DFT results

trigonal Hg₂ZnSe₃ (space group P3m1, No. 156) by SevenNet-0 (machine-learned potential) -> unit cell volume (6 atoms) 170.0 Å³, volume per atom 28.33 Å³
Hf5Sn3 (space group P63/mcm) by rVV10 -> unit cell volume 357.9 Å³, number of atoms in the cell 16
Li2CaSiO4 (space group P3121) by PBEsol -> unit cell volume 254.6 Å³, number of atoms in the cell 24
C6O2F4 (space group P21/c) by r2SCAN+rVV10 -> unit cell volume 275.3 Å³, number of formula units Z 2
V (space group Im-3m) by r2SCAN -> unit cell volume (2 atoms) 26.98 Å³
CdGe2Br6 (space group C2/m) by rev-vdW-DF2 -> unit cell volume 530.4 Å³, number of formula units Z 2
WMo2SnS8 (space group Pm) by r2SCAN+D3(BJ) -> unit cell volume 230.8 Å³, number of atoms in the cell 12, volume per atom 19.24 Å³
RuNiCu (space group Imm2) by r2SCAN -> unit cell volume 71.74 Å³, number of formula units Z 2
tetragonal Ag₆ZnGa (space group P4/mmm, No. 123) by HSE06 -> unit cell volume (8 atoms) 137.0 Å³
ZrV2H2 (space group I-4) by PBE -> unit cell volume 219.6 Å³, number of atoms in the cell 20
monoclinic CaTiP₂O₈ (space group C2/m, No. 12) by r2SCAN -> unit cell volume (Z = 2) 292.4 Å³
orthorhombic BaSrO₄ (space group Amm2, No. 38) by PBE0-1/3 -> unit cell volume 230.2 Å³, number of formula units Z 2, volume per atom 19.18 Å³